## ScSe(100) [Fm-3m] deposited on Cu2CdGeSe4(001) [I-42m]
r²SCAN+rVV10 results
minimum atom–atom distance between film and substrate: 2.52 Å
interface dipole Δ: -1.62 eV

## Fe3Pt (I4/mmm)
r²SCAN results
magnetic moment: 2.33 Bohr magnetons per atom
expt.: Fe3Pt (Cu3Au (L1_2) type, ordered, Pm-3m): saturation moment per atom = 2.2 μB (extrapolated to 0 K, magnetization)

## InAlSb2 (I-42d), antimony vacancy defect (Vac_Sb), defect formation energy minimized over growth conditions
r²SCAN+rVV10 with HSE06 band edges results
remark: further charges may be stable
formation energy with the Fermi level at midgap: 2.54 eV

## MgNi3Al2 (P4/mmm)
r²SCAN results
optical reflectivity R at 450 nm: 49 %
optical reflectivity R at 550 nm: 43 %
optical reflectivity R at 633 nm: 48 %
optical reflectivity R at 650 nm: 51 %

## Na2CrH2F8 (C2/m)
r²SCAN+U results
zz component of the Na electric-field-gradient tensor in its principal axis system: 0.39 ×10²¹ V/m²
asymmetry parameter of the electric field gradient at Na: 0.04
magnitude of the Na quadrupole coupling constant: 0.971 MHz
highest NQR transition frequency for Na: 0.486 MHz
zz component of the Cr electric-field-gradient tensor in its principal axis system: -8.65 ×10²¹ V/m²
asymmetry parameter of the electric field gradient at Cr: 0.03

## Ce4C2IBr4 (C2/m)
r²SCAN+rVV10 results
size of the spin moment per cerium atom with spin-orbit interaction included: 0.96 μ_B
total spin moment M_spin with spin–orbit coupling (SOC): 0.25 μB per formula unit

## Cu3VTeS3 (R3m)
r²SCAN results
remark: signs depend on the cell's orientation
lattice contribution to the linear electro-optic coefficient r13: 0.00 pm/V
lattice contribution to the linear electro-optic coefficient r33: 0.16 pm/V
lattice contribution to the linear electro-optic coefficient r51: -0.48 pm/V
lattice contribution to the linear electro-optic coefficient r22: -0.12 pm/V

## Ti5C4N (R-3m), (10-11)-oriented surface, top layer half a plane of N, then Ti
r²SCAN results
direction-averaged surface stress (tensile positive): -1.2 N/m

## La3TiAs5 (P63/mcm)
HSE06+SOC results
intrinsic Seebeck coefficient along the a axis at 300 K: 21 μV K⁻¹
intrinsic Seebeck coefficient along the a axis at 600 K: 41 μV K⁻¹
intrinsic Seebeck coefficient along the a axis at 900 K: 52 μV K⁻¹
undoped c-axis Seebeck coefficient at 300 K: 7 μV K⁻¹
undoped c-axis Seebeck coefficient at 600 K: 13 μV K⁻¹
undoped c-axis Seebeck coefficient at 900 K: 18 μV K⁻¹

## GaSeS (Pmna)
HSE results
calculated VBM–CBM gap: 2.23 eV

## Cu2CrGaO4 (P-3m1), spins up-up-down
r²SCANh results
maximum local spin moment: 2.876 μ_B
relative energy (ferromagnetic start = 0): -8.948 meV per Cr atom

## CO2 (Pbcn), -2.25% biaxial strain in the (100) plane
HSE06+D3 results
calculated minimum direct band gap: 8.380 eV

## Sc2AgGa2 (P4/mbm)
r²SCAN results
ratio of absorption cross-section to particle volume for a small sphere suspended in water at wavelengths of 400 to 700 nm: 19 μm²/μm³
ratio of absorption cross-section to particle volume for a small sphere suspended in water at wavelengths of 700 to 1350 nm: 7.1 μm²/μm³

## NaGdSe2 (R-3m)
r²SCAN+rVV10 results
formation enthalpy: -1.96 eV/atom

## HfZrO4 (Pc), hydrogen–tantalum defect pair (H_i–Ta_Hf), ordered alloy structure
HSE results
remark: some electrons of Ta_Hf–H_i(-3) may be the host's own
(2-/3-) level relative to the valence band maximum: 5.14 eV
(2-/3-) level's depth below the conduction band minimum: 0.44 eV

## LuIrSi (Pnma), electron carriers
r²SCAN+SOC results
remark: The undoped crystal's own electrons and holes change the coefficient by 10 μV/K or more up to 10²¹ per cm³ at 300 K, up to 10²¹ at 600 K and up to 10²¹ at 900 K, and the second set's often at heavier doping and lower temperature too. Those values hang on the overlap, and on giving electrons and holes the same relaxation time. HSE06 gives these bands no gap
peak τ-scaled power factor σS²/τ at 300 K: 0.36 ×10¹⁰ W/(m K² s)
peak τ-scaled power factor σS²/τ at 600 K: 1.1 ×10¹⁰ W/(m K² s)
peak τ-scaled power factor σS²/τ at 900 K: 1.8 ×10¹⁰ W/(m K² s)

## TlAuVCl6 (P1)
r²SCAN+U+rVV10 results
NN V–Cl separation: 2.22 Å
NN Au–Cl separation: 2.29 Å
NN Tl–Cl separation: 3.05 Å

## La2H4S (R-3m), at 600 K
r²SCAN results
lattice thermal conductivity κL of an individual 100 nm crystallite along the a axis: 5.6 W m-1 K-1
lattice thermal conductivity κL of an individual 100 nm crystallite along the b axis: 5.6 W m-1 K-1
single-grain lattice thermal conductivity κl (c axis, 100 nm grain): 2.9 W m-1 K-1

## Li2SeO3 (P-1)
r²SCAN+rVV10 results
E above hull: 0.0 meV atom⁻¹
crystal binding energy relative to isolated atoms: 4.14 eV/atom
density: 3.25 g/cc

## Ce2Ti2O5S2 (I4/mmm)
r²SCAN results
V/N: 15.8 Å³ per atom

## NaIO3 (R3c)
a fit to the RPA's screening (on r²SCAN's bands) results
range-separation parameter: 1.28 Å⁻¹

## SrAl2Te4 (I422), -2.25% equibiaxial strain in (001)
MACE-MPA-0 (machine-learned potential) results
V/N: 33.1 Å³ per atom

## a-O-Sn (33.3 at.% Sn, balance O), silver at an interstitial site (Ag_i), EF = 0 at the VBM, Ag reference state: fcc crystal, averaged over sites
r²SCAN results
remark: the same calculation in HSE06 failed its lab check; a learned potential made the glass
formation energy of the defect with charge +2: -0.97 eV
formation energy of the defect with charge +1: -0.46 eV

## Pb8S5Se3 (Pm), sulfur-site chlorine (Cl_S) (site 2 of 5), substitution level 1/10
HSE results
remark: doubtful: it includes the strain energy of another functional's geometry
energy of substitution: 0.00 eV